{"compound": "LiNbO2(0001) [P63/mmc] deposited on Al4C3(0001) [R-3m]", "method": "r2SCAN+rVV10", "work of separation [J/m^2]": 0.69, "shortest interfacial contact distance [Å]": 2.31, "interface dipole [eV]": -0.84}
{"compound": "NdZn(111) [Pm-3m] deposited on Sr2NBr(10-14) [R-3m]", "method": "r2SCAN+rVV10", "remark": "this method failed a lab check: work of separation", "work of separation [J/m^2]": 1.03}
{"compound": "Th(111) [Fm-3m] deposited on La2O2S(0001) [P-3m1]", "method": "r2SCAN+rVV10", "remark": "this method failed a lab check: work of separation", "work of separation [J/m^2]": 1.18}
{"compound": "TiO2(112) [I41/amd] deposited on Sb2Se3(100) [Pnma]", "method": "r2SCAN+rVV10", "work of separation [J/m^2]": 0.235, "shortest interfacial contact distance [Å]": 2.57, "interface dipole [eV]": 0.552}
{"compound": "Au(111) [Fm-3m] deposited on C(100) [Fd-3m], fit 3", "method": "r2SCAN+rVV10", "remark": "this method failed a lab check: work of separation", "work of separation [J/m^2]": 2.04}
{"compound": "Sr(111) on Mo-ended Mo3Si(001) (A15 structure)", "method": "r2SCAN+rVV10", "work of separation [J/m^2]": 1.89, "W_adh (upper limit 2 × metal surface energy) [J/m^2]": 0.86, "contact angle θ [°]": 0, "vertical distance across the interface [Å]": 2.11}
{"compound": "Cu(100) [Fm-3m] deposited on CdSe(10-10) [P63mc], fit 4", "method": "r2SCAN+rVV10", "remark": "this method failed a lab check: work of separation", "work of separation [J/m^2]": 1.22}
{"compound": "I4/mcm CoSn2(101) on R-3 ZnPtF6(01-12)", "method": "r2SCAN+rVV10", "remark": "this method failed a lab check: work of separation", "work of separation [J/m^2]": 0.55}
{"compound": "Pnma LaBO3(101) on Fd-3m C(100)", "method": "r2SCAN+rVV10", "work of separation [J/m^2]": 0.87, "shortest interfacial contact distance [Å]": 1.46}
{"compound": "PtSi(101) [Pnma] deposited on Sn2S3(101) [Pnma]", "method": "r2SCAN+rVV10", "remark": "this method failed a lab check: work of separation", "work of separation [J/m^2]": 0.75}
{"compound": "Fm-3m NdSe(100) on Fm-3m Na2O(110)", "method": "r2SCAN+rVV10", "remark": "this method failed a lab check: work of separation", "work of separation [J/m^2]": 1.02}
{"compound": "P41212 Ti5Si4(001) on P41212 TeO2(101)", "method": "r2SCAN+rVV10", "remark": "this method failed a lab check: work of separation", "work of separation [J/m^2]": 3.57}
{"compound": "HfN(100) [Fm-3m] deposited on SrSe(100) [Fm-3m], fit 2", "method": "r2SCAN+rVV10", "remark": "this method failed a lab check: work of separation", "work of separation [J/m^2]": 0.669}
{"compound": "I4/mcm Mo2B(101) on Fm-3m TaN(100)", "method": "r2SCAN+rVV10", "work of separation [J/m^2]": 3.69, "shortest interfacial contact distance [Å]": 2.06, "Φ(Mo2B) − Φ(TaN) [eV]": 1.07}
{"compound": "Fm-3m TiN(100) on Pm-3m NbRh3(100)", "method": "r2SCAN+rVV10", "work of separation [J/m^2]": 2.70, "shortest interfacial contact distance [Å]": 2.25, "Φ(TiN) − Φ(NbRh3) [eV]": -1.81}
{"compound": "RbH(100) [Fm-3m] deposited on CuScO2(10-10) [P63/mmc]", "method": "r2SCAN+rVV10", "work of separation [J/m^2]": 0.39, "shortest interfacial contact distance [Å]": 1.59, "interface dipole [eV]": -1.68}
{"compound": "Nd2O2Te(103) [I4/mmm] deposited on AlAs(110) [F-43m]", "method": "r2SCAN+rVV10", "work of separation [J/m^2]": 0.827, "shortest interfacial contact distance [Å]": 1.80, "interface dipole [eV]": -1.17}
{"compound": "AgInSe2(110) [I-42d] deposited on DyCl3(010) [Cmcm]", "method": "r2SCAN+rVV10", "work of separation [J/m^2]": 0.17, "shortest interfacial contact distance [Å]": 3.46, "interface dipole [eV]": 0.13}
{"compound": "Ho2O2Se(0001) [P-3m1] deposited on WSe2(0001) [P63/mmc]", "method": "r2SCAN+rVV10", "work of separation [J/m^2]": 0.374, "shortest interfacial contact distance [Å]": 3.19, "interface dipole [eV]": 0.138}
{"compound": "CuCrO2(01-12) [R-3m] deposited on ZnSiAs2(101) [I-42d]", "method": "r2SCAN+rVV10", "work of separation [J/m^2]": 0.598, "shortest interfacial contact distance [Å]": 2.15, "interface dipole [eV]": -0.617}
{"compound": "Te(10-10) [P3121] deposited on CaMnO3(001) [Pnma]", "method": "r2SCAN+rVV10", "work of separation [J/m^2]": 0.39, "shortest interfacial contact distance [Å]": 2.51, "interface dipole [eV]": -0.33}
{"compound": "In(101) on N-ended Ta2N(0001) (ε-Fe2N structure)", "method": "r2SCAN+rVV10", "work of separation [J/m^2]": 1.18, "W_adh (upper limit 2 × metal surface energy) [J/m^2]": 1.03, "contact angle θ [°]": 0, "vertical distance across the interface [Å]": 2.10}
{"compound": "AgScO2(01-12) [R-3m] deposited on BaTiO3(100) [P4mm]", "method": "r2SCAN+rVV10", "work of separation [J/m^2]": 1.22, "shortest interfacial contact distance [Å]": 1.92, "interface dipole [eV]": -0.0890}
{"compound": "CdO(100) [Fm-3m] deposited on MgWO4(11-1) [P2/c], fit 2", "method": "r2SCAN+rVV10", "work of separation [J/m^2]": 1.05, "shortest interfacial contact distance [Å]": 1.97, "interface dipole [eV]": -1.80}
{"compound": "TaN(10−10) (tungsten carbide structure)–Ag(001) interface", "method": "r2SCAN+rVV10", "work of separation [J/m^2]": 1.39, "W_adh (upper limit 2 × metal surface energy) [J/m^2]": 1.39, "contact angle θ [°]": 86, "vertical distance across the interface [Å]": 2.24}
{"compound": "CsS(010) [Immm] deposited on ZnCN2(110) [I-42d]", "method": "r2SCAN+rVV10", "work of separation [J/m^2]": 0.47, "shortest interfacial contact distance [Å]": 2.27, "interface dipole [eV]": -0.22}
{"compound": "CaSe(100) [Fm-3m] deposited on Li2PdO2(001) [Immm]", "method": "r2SCAN+rVV10", "work of separation [J/m^2]": 0.439, "shortest interfacial contact distance [Å]": 2.51, "interface dipole [eV]": 0.674}
{"compound": "Fm-3m Cu(110) on I-42d CuInSe2(110)", "method": "r2SCAN+rVV10", "remark": "this method failed a lab check: work of separation", "work of separation [J/m^2]": 1.52}
{"compound": "Ni2Si(101) [Pnma] deposited on Ag2O(110) [Pn-3m]", "method": "r2SCAN+rVV10", "remark": "this method failed a lab check: work of separation", "work of separation [J/m^2]": 2.72}
{"compound": "ZrO2(210) (polar orthorhombic hafnia structure)–Rh(111) interface", "method": "r2SCAN+rVV10", "remark": "this method failed a lab check: a work of adhesion's change between two substrates", "work of separation [J/m^2]": 1.38, "W_adh (upper limit 2 × metal surface energy) [J/m^2]": 1.38, "contact angle θ [°]": 119}
{"compound": "Cu6Sn5(100) [C2/c] deposited on Ge(110) [Fd-3m]", "method": "r2SCAN+rVV10", "remark": "this method failed a lab check: work of separation", "work of separation [J/m^2]": 1.74}
{"compound": "AcBr3(10-10) [P63/m] deposited on AlAs(111)A [F-43m]", "method": "r2SCAN+rVV10", "work of separation [J/m^2]": 0.240, "shortest interfacial contact distance [Å]": 2.53, "interface dipole [eV]": 0.447}